Simulation summary

tetragonal silicon disulfide was studied in r²SCAN, where its unit cell volume (12 atoms) equals 268.3 Å³.
Sn6C5 (C2/m) was studied in MACE-MPA-0 (machine-learned potential), where its volume of the conventional unit cell (Z = 2) equals 335.1 Å³.
Ba3HfTi2O9 (#38) was studied in r²SCAN, where its unit-cell volume (30 atoms) equals 400.4 Å³ and its volume per atom equals 13.35 Å³.
BiMgAlS4 (#126) was studied in r²SCAN, where its unit-cell volume equals 643.4 Å³ and its number of atoms in the cell equals 28.
Within HSEsol, InCu2Bi (#59) is found to have a cell volume V of 155.2 Å³ and a number of atoms in the cell of 8.
Cu2Nb8O21 (#12) was studied in r²SCAN, where its volume of the unit cell (62 atoms) equals 682.0 Å³.
Within r²SCAN, antifluorite magnesium plumbide is found to have a volume of the conventional unit cell of 316.3 Å³, a number of atoms in the cell of 12 and a volume per atom of 26.36 Å³.
SrCa2CdO4 (#166) was studied in r²SCAN, where its unit cell volume (hexagonal axes, Z = 3) equals 343.9 Å³.
V2Se3 (R-3c) was studied in PET-OMat-S (machine-learned potential) (remark: not the ground state), where its unit cell volume (hexagonal axes) equals 582.4 Å³, its number of formula units Z equals 6 and its volume per atom equals 19.41 Å³.
LaFeN2 (I-42d) was studied in r²SCAN, where its unit cell volume equals 229.1 Å³ and its number of atoms in the cell equals 16.
Within BLYP, rock-salt BaO (Fm-3m) is found to have a unit-cell volume (Z = 4) of 182.8 Å³ and a volume per atom of 22.84 Å³.
Within GGA-PBEsol, monoclinic NiCo2Se4 (#12) is found to have a volume of the unit cell (Z = 2) of 219.0 Å³.
Cs3NbSeTe3 (#160) was studied in GGA-PBEsol, where its volume of the conventional unit cell (hexagonal axes) equals 1074 Å³ and its number of atoms in the cell equals 24.
Ba2NiN2 (#139) was studied in SevenNet-0 (machine-learned potential), where its unit cell volume equals 221.2 Å³ and its number of formula units Z equals 2.
Ti3PdO (#221) was studied in r2SCAN+rVV10, where its volume of the conventional unit cell equals 67.50 Å³ and its number of atoms in the cell equals 5.
Sr3MnSnO7 (#107) was studied in r2SCAN+U, where its volume of the unit cell (24 atoms) equals 316.8 Å³.